First-principles data

monoclinic cadmium mercury tin selenide (CdHgSn2Se2) (Pm, #6) was studied in DFT (PBEsol), where its volume of the conventional unit cell equals 153.2 Å³ and its number of atoms in the cell equals 6. Within rVV10, monoclinic C12H8AuN5O3 (C2, #5) is found to have a cell volume V of 657.1 Å³ and a number of atoms in the cell of 58. monoclinic LaAsP (P21/c, #14) was studied in r2SCAN meta-GGA, where its unit cell volume (Z = 4) equals 290.8 Å³. Within r²SCAN+rVV10, orthorhombic Al3SbSe4 (Pnma, #62) is found to have a cell volume of 825.9 Å³ and a number of atoms in the cell of 32. monoclinic La(NO3)3 (P21/c, #14) was studied in r²SCAN+rVV10, where its volume of the conventional unit cell equals 708.2 Å³ and its number of formula units Z equals 4. monoclinic HfAu2CuZn2 intermetallic (C2/m, #12) was studied in r2SCAN meta-GGA, where its conventional cell volume (Z = 2) equals 194.0 Å³. Zr2C (R-3m) was studied in mBEEF, where its unit cell volume (hexagonal axes, Z = 3) equals 154.5 Å³ and its volume per atom equals 17.17 Å³. Within DFT (PBE), orthorhombic CoAgCu3 intermetallic (Imm2, #44) is found to have a unit cell volume of 129.5 Å³, a number of formula units Z of 2 and a volume per atom of 12.95 Å³.